First-principles data

formula	symmetry	functional	result
Zr2TiGa2	Immm	r²SCAN	magnitude of e²qQ/h at the Ti site 9.65 MHz; frequency of the uppermost Ti NQR line 1.99 MHz; electric field gradient Vzz at Ga 2.10 ×10²¹ V/m²; quadrupole asymmetry parameter for gallium 0.78; magnitude of e²qQ/h at the Ga site 8.66 MHz; frequency of the uppermost Ga NQR line 4.75 MHz
SrCaAu2P2	P-3m1	r²SCAN	magnitude of e²qQ/h at the Ca site 0.064 MHz; frequency of the uppermost Ca NQR line 0.014 MHz; electric field gradient Vzz at P -6.12 ×10²¹ V/m²; quadrupole asymmetry parameter for phosphorus 0.00
NaMnFeS3	P2_1/m	r²SCAN	magnitude of e²qQ/h at the Mn site 9.68 MHz; frequency of the uppermost Mn NQR line 2.76 MHz; electric field gradient Vzz at Fe 5.16 ×10²¹ V/m²; quadrupole asymmetry parameter for iron 0.36
C12H8F2OS	P-1	r²SCAN+rVV10	magnitude of e²qQ/h at the S site 28.2 MHz; frequency of the uppermost S NQR line 14.2 MHz
BaEuAu2	Pmn2_1	r²SCAN	magnitude of e²qQ/h at the Eu site 162 MHz; frequency of the uppermost Eu NQR line 46.7 MHz
CaTi2S4	C2/m	r²SCAN	magnitude of e²qQ/h at the Ti site 19.9 MHz; frequency of the uppermost Ti NQR line 4.26 MHz
Rb2BiCo3F12	C2/m	r²SCAN+U	magnitude of e²qQ/h at the Bi site 312 MHz; frequency of the uppermost Bi NQR line 51.8 MHz
CuMoO4	Cmcm	r²SCAN+U	magnitude of e²qQ/h at the Mo site 1.57 MHz; frequency of the uppermost Mo NQR line 0.463 MHz
Cu2AuAsSe4	I-42m	r²SCAN	magnitude of e²qQ/h at the As site 2.79 MHz; frequency of the uppermost As NQR line 1.39 MHz; electric field gradient Vzz at Se 38.3 ×10²¹ V/m²; quadrupole asymmetry parameter for selenium 0.21
DyCuGe	P6_3mc	r²SCAN	magnitude of e²qQ/h at the Ge site 13.2 MHz; frequency of the uppermost Ge NQR line 2.20 MHz
CrHfSe4	P2/m	r²SCAN+rVV10	magnitude of e²qQ/h at the Hf site 560 MHz; frequency of the uppermost Hf NQR line 120 MHz
Cu2Au3Ga2	C2/m	r²SCAN	magnitude of e²qQ/h at the Ga site 30.8 MHz; frequency of the uppermost Ga NQR line 15.4 MHz
Ba2SrCaAu	P4/mmm	r²SCAN	magnitude of e²qQ/h at the Sr site 1.87 MHz; frequency of the uppermost Sr NQR line 0.311 MHz; electric field gradient Vzz at Ca -3.57 ×10²¹ V/m²; quadrupole asymmetry parameter for calcium 0.00; magnitude of e²qQ/h at the Ca site 3.52 MHz; frequency of the uppermost Ca NQR line 0.754 MHz
La4SbAsSe2	P2/m	r²SCAN+rVV10	magnitude of e²qQ/h at the As site 8.50 MHz; frequency of the uppermost As NQR line 4.25 MHz
HfTi2NiIr2Al3	Amm2	r²SCAN	magnitude of e²qQ/h at the Ti site 21.9 MHz; frequency of the uppermost Ti NQR line 4.66 MHz; electric field gradient Vzz at Ni 2.47 ×10²¹ V/m²; quadrupole asymmetry parameter for nickel 0.04; magnitude of e²qQ/h at the Ni site 9.69 MHz; frequency of the uppermost Ni NQR line 4.85 MHz
Rb3Sc3TiS8	R-3m	r²SCAN+rVV10	magnitude of e²qQ/h at the Sc site 3.61 MHz; frequency of the uppermost Sc NQR line 0.699 MHz; electric field gradient Vzz at Ti 0.143 ×10²¹ V/m²; quadrupole asymmetry parameter for titanium 0.00; magnitude of e²qQ/h at the Ti site 0.852 MHz; frequency of the uppermost Ti NQR line 0.183 MHz
SrCoPdAl5	Imm2	r²SCAN	magnitude of e²qQ/h at the Co site 11.4 MHz; frequency of the uppermost Co NQR line 2.29 MHz; electric field gradient Vzz at Pd 0.72 ×10²¹ V/m²; quadrupole asymmetry parameter for palladium 0.43; magnitude of e²qQ/h at the Pd site 11.5 MHz; frequency of the uppermost Pd NQR line 3.34 MHz
usovite (Ba2CaMgAl2F14)	-	r²SCAN	magnitude of e²qQ/h at the Ca site 3.82 MHz; frequency of the uppermost Ca NQR line 0.798 MHz; electric field gradient Vzz at Mg -1.43 ×10²¹ V/m²; quadrupole asymmetry parameter for magnesium 0.80; magnitude of e²qQ/h at the Mg site 6.87 MHz; frequency of the uppermost Mg NQR line 1.88 MHz
MgAuZnGa	R3m	r²SCAN	magnitude of e²qQ/h at the Zn site 1.07 MHz; frequency of the uppermost Zn NQR line 0.322 MHz; electric field gradient Vzz at Ga 6.70 ×10²¹ V/m²; quadrupole asymmetry parameter for gallium 0.00; magnitude of e²qQ/h at the Ga site 27.7 MHz; frequency of the uppermost Ga NQR line 13.9 MHz
SrRh6GeSb3	P-6m2	r²SCAN	magnitude of e²qQ/h at the Ge site 5.88 MHz; frequency of the uppermost Ge NQR line 0.979 MHz; electric field gradient Vzz at Sb 11.4 ×10²¹ V/m²; quadrupole asymmetry parameter for antimony 0.74; magnitude of e²qQ/h at the Sb site 150 MHz; frequency of the uppermost Sb NQR line 41.5 MHz
CsK4ReO6	C2/m	r²SCAN	magnitude of e²qQ/h at the Re site 101 MHz; frequency of the uppermost Re NQR line 28.7 MHz
Ti3TcZn2	P4/mmm	r²SCAN	magnitude of e²qQ/h at the Zn site 1.66 MHz; frequency of the uppermost Zn NQR line 0.448 MHz
TaPd2Pt5	I4/mmm	r²SCAN	magnitude of e²qQ/h at the Pd site 23.8 MHz; frequency of the uppermost Pd NQR line 7.13 MHz
V6PtGe	Pm-3	r²SCAN	magnitude of e²qQ/h at the Ge site 2.38 MHz; frequency of the uppermost Ge NQR line 0.397 MHz
Cu2CoGaO4	P-3m1	r²SCAN+U	magnitude of e²qQ/h at the Co site 5.52 MHz; frequency of the uppermost Co NQR line 1.18 MHz; electric field gradient Vzz at Ga 2.01 ×10²¹ V/m²; quadrupole asymmetry parameter for gallium 0.00; magnitude of e²qQ/h at the Ga site 8.32 MHz; frequency of the uppermost Ga NQR line 4.16 MHz
Hf2NiN	Cmcm	r²SCAN	magnitude of e²qQ/h at the N site 0.651 MHz; frequency of the uppermost N NQR line 0.597 MHz
MgPd14As	Amm2	r²SCAN	magnitude of e²qQ/h at the As site 39.4 MHz; frequency of the uppermost As NQR line 20.4 MHz
MnRuAs	Pnma	r²SCAN	magnitude of e²qQ/h at the Ru site 34.0 MHz; frequency of the uppermost Ru NQR line 9.63 MHz; electric field gradient Vzz at As 8.99 ×10²¹ V/m²; quadrupole asymmetry parameter for arsenic 0.57; magnitude of e²qQ/h at the As site 67.6 MHz; frequency of the uppermost As NQR line 35.5 MHz
Li4MnTaO6	C2	r²SCAN+U	magnitude of e²qQ/h at the Ta site 1130 MHz; frequency of the uppermost Ta NQR line 242 MHz
BaRu2BP	I4mm	r²SCAN	magnitude of e²qQ/h at the Ru site 138 MHz; frequency of the uppermost Ru NQR line 41.0 MHz; electric field gradient Vzz at B 1.86 ×10²¹ V/m²; quadrupole asymmetry parameter for boron 0.00; magnitude of e²qQ/h at the B site 1.83 MHz; frequency of the uppermost B NQR line 0.914 MHz
La2Cu4InGe3	P-4m2	r²SCAN	magnitude of e²qQ/h at the In site 290 MHz; frequency of the uppermost In NQR line 48.4 MHz
Zr3Pd4Bi2Sb2	I-42m	r²SCAN	magnitude of e²qQ/h at the Sb site 71.1 MHz; frequency of the uppermost Sb NQR line 19.6 MHz